DFT results

DFT-r2SCAN run on Zr3Mn2Au (P4/mmm) finished: manganese electric field gradient (Vzz) = -0.71 ×10²¹ V/m², EFG asymmetry parameter η at the Mn site = 0.00, magnitude of CQ(Mn) = 5.66 MHz, highest zero-field quadrupole resonance frequency of the Mn nuclei = 1.70 MHz
DFT-r2SCAN run on hexagonal Sm3AgSiS7 (P6_3, hexagonal) finished: highest phonon frequency ω_max = 569 1/cm, highest Γ-point LO phonon wavenumber = 569 1/cm, centroid of the phonon DOS = 211 1/cm, Debye temperature from the mean phonon frequency = 406 K, largest gap in the phonon spectrum = 94 1/cm, vibrational zero-point energy = 39.3 meV atom⁻¹